According to r2SCAN+rVV10, Al1 Rb1 Se4 Th1 in P21/m has a theoretical least direct gap with spin-orbit coupling of 2.33 eV. At the r2SCAN+rVV10 level, Ga4 I5 Na1 in I4/m shows a theoretical least direct gap with spin-orbit coupling of 1.84 eV. At the r2SCAN level, Na3PaO4 in Fmmm shows a theoretical least direct gap with spin-orbit coupling of 3.22 eV. At the r2SCAN level, Cu2 Hg1 S3 Se1 Si1 in Cm shows a theoretical least direct gap with spin-orbit coupling of 0.58 eV. At the r2SCAN+rVV10 level, Ba1 S3 Sn1 in Pnma shows a theoretical least direct gap with spin-orbit coupling of 1.35 eV. At the r2SCAN+rVV10 level, PtBrCl3 in Cc shows a theoretical least direct gap with spin-orbit coupling of 1.27 eV.